Calculated properties

tetragonal Ge2MnO8Pa (I-4m2)
functional: r2SCAN
Curie point: 80 K
mean-field critical temperature: 112 K
Θ_CW: 112 K
spin wave (SW) bandwidth W_SW: 27 meV

triclinic H4N2TeZn (P1), non-spin-polarized
functional: r²SCAN+D4
heat of formation: -0.24 eV per atom

orthorhombic C4La2Ni (Ibam)
functional: r2SCAN
Bader volume averaged over La sites: 20.7 Å3
Bader volume averaged over Ni sites: 12.3 Å3
Bader volume averaged over C sites: 13.3 Å3

tetragonal CaCu2Se4Si (I-42m), lattice parameters set to CaCu2SiS4 values
functional: HSEsol
lowest optical phonon frequency at Γ (imaginary shown as negative): -56.07 cm⁻¹

orthorhombic CrCuFr2Se4 (Fddd)
functional: r²SCAN+rVV10
zz component of the Fr electric-field-gradient tensor in its principal axis system: 10.7 ×10²¹ V/m²
francium electric field gradient (EFG) asymmetry parameter: 0.93
zz component of the Cu electric-field-gradient tensor in its principal axis system: -2.03 ×10²¹ V/m²
copper electric field gradient (EFG) asymmetry parameter: 0.21
Cu quadrupolar coupling magnitude: 10.8 MHz
position of the highest-frequency peak in the copper NQR spectrum: 5.45 MHz

tetragonal AlInMgSe4 (I-4), absolute temperature 600 K
functional: r²SCAN+rVV10
intragrain lattice thermal conductivity along a for a grain size of 100 nm: 1.5 W/m-K
intragranular κ_lat along the b axis (grain size 100 nm): 1.5 W/m-K
lattice thermal conductivity along the c axis within a single 100 nm grain: 2.1 W/m-K

Pm-3m KMgF3(110) on Fd-3m Ge(110), fit 2
functional: r²SCAN+rVV10 with HSE06 band edges
valence band lineup (film measured from the substrate): -7.03 eV
conduction band lineup (film measured from the substrate): 2.09 eV

beta-AlCaF6Na, electrons in the conduction band
functional: r²SCAN+SOC
peak τ-scaled power factor σS²/τ at 300 K: 3.2 ×10¹⁰ W/(m K² s)
peak τ-scaled power factor σS²/τ at 600 K: 9.1 ×10¹⁰ W/(m K² s)
peak τ-scaled power factor σS²/τ at 900 K: 17 ×10¹⁰ W/(m K² s)